Simulation summary

- KCuMoS4 in No. 82: DFT-r2SCAN unit-cell volume (Z = 2) 349.4 Å³, volume per atom 24.96 Å³
- Sr3PdAl3Ge2 in No. 189: MACE-MPA-0 (machine-learned potential) unit-cell volume (Z = 1) 212.8 Å³
- Ba3ZrTi2O9 in No. 164: SevenNet-0 (machine-learned potential) unit-cell volume 207.5 Å³, number of atoms in the cell 15, volume per atom 13.84 Å³
- ilmenite sodium antimonate in No. 148: LAK unit-cell volume (hexagonal axes, Z = 6) 389.4 Å³
- Ag3Tl2BiO6 in C2/m: DFT-PBEsol unit-cell volume (Z = 2) 402.3 Å³
- GaAl6BAs8 in No. 111: DFT-PBE unit-cell volume (16 atoms) 355.8 Å³, volume per atom 22.24 Å³
- Pd11PtAl4 in Amm2: PET-OMat-S (machine-learned potential) unit-cell volume 477.5 Å³, number of formula units Z 2, volume per atom 14.92 Å³
- La3Os4Ir2 in No. 164: r2SCAN+rVV10 unit-cell volume 341.6 Å³, number of formula units Z 2
- SnSi5 in No. 156: DFT-PBE unit-cell volume 136.6 Å³, number of formula units Z 1
- La2Al2I in No. 194: PET-OMAD-S (machine-learned potential) unit-cell volume 281.9 Å³, number of atoms in the cell 10
- Ca3TlGe in No. 63: DFT-r2SCAN unit-cell volume 592.4 Å³, number of atoms in the cell 20
- Ga4NSb3 in No. 38: DFT (LDA) unit-cell volume 367.0 Å³, number of formula units Z 2, volume per atom 22.94 Å³
- Au5As in No. 155: DFT-PBEsol unit-cell volume (hexagonal axes) 310.0 Å³, number of atoms in the cell 18
- Y6Au5Zn in Cmmm: DFT-r2SCAN unit-cell volume 552.0 Å³, number of atoms in the cell 24
- paraelectric lithium tantalate: r2SCAN+rVV10 unit-cell volume (hexagonal axes, 30 atoms) 315.6 Å³
- TiSiO4 in Pmmm: PET-OMat-S (machine-learned potential) unit-cell volume 113.3 Å³, number of atoms in the cell 12
- MgCuZnCdSe4 in No. 82: DFT-HSE06 unit-cell volume (Z = 2) 395.0 Å³
- B2PAs in No. 26: DFT-HSE06 unit-cell volume (8 atoms) 100.2 Å³
- Pt3PdNi4 in P4mm: EAM (force field) unit-cell volume 101.6 Å³, number of atoms in the cell 8
- MgPd2 in Pnma: DFT-r2SCAN unit-cell volume (Z = 4) 183.5 Å³
- AgCuHgSiS4 in I-4: DFT-PBEsol unit-cell volume (16 atoms) 322.1 Å³
- Ti3Se4 in C2/m: PET-OMat-S (machine-learned potential) unit-cell volume (Z = 2) 277.7 Å³
- magnesium antimonate (MgSb2O6) in No. 60: r2SCAN+rVV10 unit-cell volume (Z = 4) 394.6 Å³
- Rh2NiCuAl4 in No. 38: PET-OMat-S (machine-learned potential) unit-cell volume (16 atoms) 210.3 Å³